FeNi$_{3}$(110)/RbMnF$_{3}$(110)
functional: r2SCAN+rVV10 with HSE06 band edges
remark: this method failed a lab check: a barrier's change between two metals on one substrate
electron barrier: 3.52 eV
hole barrier: 1.97 eV

Ni2(OH)3Cl (space group R-3m)
functional: r2SCAN+U
magnetic moment: 0.4 μB per atom

Mg$_{2}$Hg$_{2}$SSe$_{3}$ (space group P3m1, trigonal), biaxial ε$_{∥}$ = -3%, (10$\bar{1}$0) plane
functional: DFT-PBEsol
lowest optical phonon at the zone centre (negative if imaginary): 16.02 cm⁻¹

NaMgScCl$_{6}$ (space group P$\bar{3}$1c, trigonal)
functional: r2SCAN+rVV10
electrons per atom (filled shells, Sc 3d): 1.5
electrons per atom (filled shells, Cl 3p): 5.6
band centre from the valence band top (filled shells, Cl 3p): -1.38 eV

SnTe$_{0.733}$Sb$_{0.267}$ (space group Fm$\bar{3}$m, cubic), chemically disordered alloy
functional: r2SCAN+rVV10
volume: 30 Å³ per atom

Hf4InC2As (space group P-6m2)
functional: DFT-r2SCAN
bulk modulus: 153 GPa

MgHg$_{2}$Cd$_{2}$Se$_{5}$ (space group I$\bar{4}$m2, tetragonal), cadmium vacancy (V$_{\mathrm{Cd}}$)
functional: r2SCAN+rVV10 with HSE06 band edges
zero phonon line (electron capture at charge -1): 0.51 eV
relaxation energy (electron capture at charge -1): 0.41 eV
mean phonon energy (electron capture at charge -1): 22 meV
lower bound on the Huang Rhys factor (electron capture at charge -1): 18.7
classical barrier to nonradiative capture (electron capture at charge -1): 0.01 eV

TiV$_{2}$Al (space group P4/mmm, tetragonal)
functional: r2SCAN + spin-orbit coupling
magnetic anisotropy constant: 0.17 MJ/m³
magnetic anisotropy energy: 0.032 meV per magnetic atom

TaSb$_{2}$(001)/MgGeN$_{2}$(010) stack
functional: r2SCAN+rVV10
remark: this method failed a lab check: work of separation
work of separation: 2.58 J/m²

benitoite-type BaSnSi3O9, holes in the valence band
functional: HSE06 + spin-orbit coupling
highest power factor over relaxation time (300 K): 11 ×10¹⁰ W/(m K² s)
highest power factor over relaxation time (600 K): 19 ×10¹⁰ W/(m K² s)
highest power factor over relaxation time (900 K): 21 ×10¹⁰ W/(m K² s)

CsTlCu$_{2}$Cl$_{4}$ (space group I222, orthorhombic), (010) surface plane, film 4.0 angstroms in thickness
functional: vdW-DF2
computed smallest direct gap: 3.041 eV

Y$_{3}$TiGa$_{12}$ (space group P4/mmm, tetragonal)
functional: DFT-r2SCAN
nearest neighbours (Ga–Ga): 2.81 Å
nearest neighbours (Ti–Ga): 2.81 Å
nearest neighbours (Y–Ga): 2.95 Å